Simulation summary

| Formula | Space group | Case | Functional | Remark | Result | lab value |
|---|---|---|---|---|---|---|
| In2Te3 | Cc | - | r2SCAN+rVV10 and r2SCAN | - | wavenumber of the most intense infrared band 140 1/cm; integrated intensity of the strongest infrared absorption band 152 km/mol; combined IR intensity of all vibrational modes 659 km/mol; highest polar LO phonon frequency 197 1/cm | - |
| CeInOSe2 | P4/nmm | - | TM | - | density of states N(E) averaged over approximately EF ± 0.2 eV 1.020 states/eV per atom; spin polarization near the Fermi level 83.69 %; maximum local spin moment 0.567 μ_B | - |
| RbOH·H2O | Cmc21 | F on O's site, site 4a at 0 0.16 0.49, in the growth that favours it most | r2SCAN with HSE06 band edges | - | defect formation energy with EF halfway between the VBM and CBM 0.35 eV | - |
| HgBF4 | R-3m | - | G₀W₀@r2SCAN (with r2SCAN's spin-orbit coupling added) | - | calculated direct bandgap Eg,dir (G0W0 with SOC) 6.34 eV; calculated difference between the direct and fundamental band gaps (G0W0+SOC) 0.49 eV | - |
| CdSb-type ZnSb | - | holes | HSE06+SOC | - | Seebeck coefficient at 900 K and a carrier concentration of 1e+18 cm⁻³ 53 μV/K; Seebeck coefficient at 900 K and a carrier concentration of 1e+19 cm⁻³ 294 μV/K; Seebeck coefficient at 900 K and a carrier concentration of 1e+20 cm⁻³ 148 μV/K | - |
| AuAg | P-6m2 | - | RPA@r2SCAN | - | formation energy from the elements -0.05 eV atom⁻¹ | Ag0.5Au0.5 (alloy, Fm-3m): formation enthalpy = -0.95 kcal/mol (solid solution) |
| CdSbI | P21/m | - | HSE | - | calculated bandgap energy 0.97 eV | - |
| PrCuSe2 | P21/c | - | r²SCAN | 4f levels left out | calculated minimum vertical gap between the valence and conduction bands 1.05 eV | - |
| FeCo6Al5 | C2/m | Ga substituting for Al (site 3 of 3), 1 in 15 | r²SCAN | - | density of states N(E) averaged over approximately EF ± 0.4 eV 0.416 states/eV per atom; spin polarization near the Fermi level 26.99 %; total magnetic moment per cell 17.87 μ_B; maximum local spin moment 3.028 μ_B | - |
| Sr3CaF8 | I4/mmm | holes | r2SCAN+SOC | - | peak thermoelectric power factor per relaxation time at 300 K 37 ×10¹⁰ W/(m K² s); peak thermoelectric power factor per relaxation time at 600 K 49 ×10¹⁰ W/(m K² s); peak thermoelectric power factor per relaxation time at 900 K 50 ×10¹⁰ W/(m K² s) | - |
| Pb2TeO5 | C2/c | electrons | HSE06+SOC | - | Seebeck coefficient at 300 K and a carrier concentration of 1e+18 cm⁻³ -449 μV/K; Seebeck coefficient at 300 K and a carrier concentration of 1e+19 cm⁻³ -256 μV/K; Seebeck coefficient at 300 K and a carrier concentration of 1e+20 cm⁻³ -95 μV/K; Seebeck coefficient at 300 K and a carrier concentration of 1e+21 cm⁻³ -36 μV/K | - |
| Cr2AuSe4 | Fd-3m | parallel spins | GGA-PBEsol | - | unit cell dimension a 10.48 Å; crystal density 7.128 g/cm^3; average nearest-neighbor distance 2.492 Å | - |